{"compound": "monoclinic ordered In0.8Ga0.2P0.4Sb0.6", "space_group": "No. 8", "method": "PET-OMAD-S (machine-learned potential)", "unit cell volume [Å³]": 586.6, "number of atoms in the cell": 20}
{"compound": "tetragonal Al4C4Th", "space_group": "No. 87", "method": "DFT (r2SCAN)", "unit cell volume [Å³]": 225.4, "number of formula units Z": 2}
{"compound": "monoclinic S8Ta3Ti", "space_group": "No. 10", "method": "vdW-DF-cx", "volume of the conventional unit cell [Å³]": 224.3, "number of formula units Z": 1}
{"compound": "orthorhombic Ga2NP", "space_group": "No. 26", "method": "GAM", "volume of the unit cell (8 atoms) [Å³]": 129.8}